Computed values

compound, symmetry, system, functional, remark, result
MgAu3Cu, C2/c, "neutral Cu-on-Mg antisite, 30-atom cell", r2SCAN, -, average outward breathing displacement of the defect's nearest neighbours -0.033 Å; displacement d_max of the most displaced host atom 0.073 Å
LaTi0.5Y0.5O3, Pnma, random alloy, r2SCAN+U, -, mean magnitude of m_s(Ti) inside atomic spheres 0.67 μB
Zr3RuIr2Ga3, "P-62m, #189", -, r2SCAN, -, V_zz(Zr) -3.55 ×10²¹ V/m²; Zr-site field-gradient asymmetry parameter 0.76; size of the Zr NMR quadrupolar coupling C_Q 15.1 MHz; highest Zr NQR frequency 4.15 MHz; V_zz(Ru) 15.9 ×10²¹ V/m²; Ru-site field-gradient asymmetry parameter 0.00
MgCuAs, "P4/nmm, #129", Se atom occupying an As lattice site (Se_As), HSE06, further charges may be stable, donor level (1+/0) above E_v 0.22 eV; donor ionization energy (1+/0) 0.01 eV
La2CoCu, "P2_1/m, #11", -, r2SCAN, -, modulus of rigidity 12.7 GPa; modulus of elasticity in tension 34.8 GPa; negative ratio of transverse to axial strain 0.36; D_calc 7.01 g cm⁻³; bulk modulus of elasticity 42.1 GPa; universal anisotropy 1.2
bilayer with PtS2 on top of MoS2, -, -, r2SCAN+rVV10 with HSE06 band edges, -, conduction band offset (top layer relative to the bottom layer) -0.0994 eV
CuMgNiCoSe4, "P6_3/mmc, #194", -, r2SCAN+rVV10, -, D_calc 5.72 g cm⁻³; E_hull (compound itself excluded from the hull) 93 meV per atom; cohesive energy of the solid 3.86 eV per atom; density of states at the Fermi level 0.33 per eV per atom
K2GaAlO4, "C2, #5", -, r2SCAN, -, magnetic moment per atom 0.00 μ_B/atom
La2Ni3RuSn4, P-4m2, -, r2SCAN, "metallic, and in good metals electrons carry most of the heat", K/G 2.51; longitudinal wave speed c_L 4.45 km/s; shear wave velocity 2.27 km/s; Debye velocity 2.54 km/s; Θ_D 276 K; minimum lattice thermal conductivity κ_min 0.66 W/m·K
SnSi3, "Pmmn, #59", -0.75% (010) biaxial strain, LDA, -, "strain energy per atom 1.395 meV per atom; average in-plane normal stress (+ tensile, − compressive) -1.263 GPa"
Ba3La4O9, "R3, #146", CB electrons, HSE06 + spin-orbit coupling, -, Seebeck coefficient S at T = 900 K and doping concentration 1e+18 cm⁻³ -562 uV/K; Seebeck coefficient S at T = 900 K and doping concentration 1e+19 cm⁻³ -365 uV/K; Seebeck coefficient S at T = 900 K and doping concentration 1e+20 cm⁻³ -177 uV/K; Seebeck coefficient S at T = 900 K and doping concentration 1e+21 cm⁻³ -20 uV/K
La3BO3N2, "Pnma, #62", "B vacancy (V_B), at the allowed chemical potentials that minimize its formation energy", r2SCAN with HSE06 band edges, -, defect formation energy at mid-gap 3.23 eV
berthierite (FeSb2S4), -, "(1 0 3) surface plane, outermost layer S, subsurface Fe2SbS", r2SCAN, -, "surface relaxation Δz of the outer S atoms (relative to the slab center, outward positive) 0.17 Å"
Y3Co2In3, "Amm2, #38", -, r2SCAN, -, magnetic transition temperature (MFA) 491 K; paramagnetic Curie temperature θ_p 341 K
In2Ga2AsSb3, Pmm2, -, PBEsol, -, ΔE_f -0.10 eV per atom
Pd3Ge2, "Cmcm, #63", -, r2SCAN, -, imaginary part of the dielectric constant due to interband transitions at 0.5 eV 53; imaginary part of the dielectric constant due to interband transitions at 0.75 eV 41; imaginary part of the dielectric constant due to interband transitions at 1 eV 31; imaginary part of the dielectric constant due to interband transitions at 1.25 eV 25; imaginary part of the dielectric constant due to interband transitions at 1.5 eV 20; imaginary part of the dielectric constant due to interband transitions at 2 eV 18
Sr4Ga(CN2)N3, "P2_1/c, #14", "(0 0 1) surface plane, outermost layer 2 Sr, subsurface N, from the bulk band edges", r2SCAN, -, CBM depth below vacuum 0.05 eV
LiRuSn4, "I4/mcm, #140", -, r2SCAN, -, root-mean-square Fermi velocity 0.55 ×10⁶ m/s; logarithmic average phonon frequency ω_log 14 meV; ħω̄_2 16 meV; λ⟨ω²⟩ 120 meV²; energy below which phonons contribute 50% of the EPC constant λ 13 meV; highest phonon energy ħω_max 46 meV
Ti3Sn, "Pmmn, #59", -, r2SCAN, -, V_zz(Sn) 3.15 ×10²¹ V/m²; Sn-site field-gradient asymmetry parameter 0.88
L12 Co3Pt, -, -, MACE-MPA-0 (machine-learned potential), -, lowest zone-centre optic mode frequency (negative when imaginary) 94.51 cm^-1
Ni2RuSe4, "P-1, #2", -, r2SCAN, -, size of the Ru NMR quadrupolar coupling C_Q 66.1 MHz; highest Ru NQR frequency 17.7 MHz
RhPtCu6, "P4/mmm, #123", "Pd atom occupying a Rh lattice site (Pd_Rh), substitution level 1/4", HSE06, -, density of states N(E) averaged over approximately E_F ± 0.4 eV 0.365 states/eV per atom
C14H16N2O8Zn, "P-1, #2", -, r2SCAN+rVV10, -, B_0 29 GPa
interface of ZnS0.125Se0.375Te0.5 with InP grown on InP(110), -, -, HSE06 + spin-orbit coupling, this method failed a lab check: barrier for electrons, conduction band offset (second layer relative to the first layer) -0.538 eV
PtAg3Zn4, "P4/mmm, #123", -, r2SCAN, "metallic, and in good metals electrons carry most of the heat", K/G 3.57; longitudinal wave speed c_L 3.93 km/s; shear wave velocity 1.77 km/s; Debye velocity 2.00 km/s; Θ_D 240 K; minimum lattice thermal conductivity κ_min 0.68 W/m·K
Fr6SnCl8, "R-3, #148", -, r2SCAN+rVV10, -, elastic constant C11 29.7 GPa; elastic constant C12 9.7 GPa; elastic constant C13 10.6 GPa; elastic constant C33 31.7 GPa; elastic constant C44 1.6 GPa; elastic constant C14 -0.6 GPa
Sr2Pd4Sb3, "Cmce, #64", -, r2SCAN, -, intensity reflection coefficient at 450 nm 38 %; intensity reflection coefficient at 550 nm 43 %; intensity reflection coefficient at 633 nm 50 %; intensity reflection coefficient at 650 nm 51 %
Ga3AlAs2Bi2, Cmm2, on the lattice of Ga3AlAs2Sb2, r2SCAN, -, density of states N(E) averaged over approximately E_F ± 0.2 eV 0.012 states/eV per atom
α-RbN3, I4/mcm, -, r2SCAN, -, mass-specific isochoric heat capacity at 298 K 0.571 kJ/(kg K)
Fe2CrAl, P4mm, -, r2SCAN, -, intraband plasma frequency 2.03 eV; √⟨v_F²⟩ 2.12 ×10⁵ m/s; figure of merit ρ_0λ 28.8 ×10⁻¹⁶ Ω m²; plasma frequency along the direction where it is lowest 2.02 eV; maximum plasma energy ħω_p 2.04 eV; ρλ along the most favorable axis 27.4 ×10⁻¹⁶ Ω m²
K2Cu2PaSe4, "C2/m, #12", -, r2SCAN+rVV10, -, hull distance 7 meV per atom; cohesive energy of the solid 4.28 eV per atom; D_calc 5.60 g cm⁻³; formation energy E_f calculated with spin–orbit coupling (SOC) -1.190 eV per atom
Ti/Al-doped SiO2 glass (13 cation % Ti and 8 cation % Al), -, -, r2SCAN+rVV10, a learned potential made the glass; this method failed its lab check; its conductivities tend to be low, Allen–Feldman thermal conductivity κ_AF at 300 K 0.915 W/m·K; thermal diffusivity at 300 K 0.538 mm²/s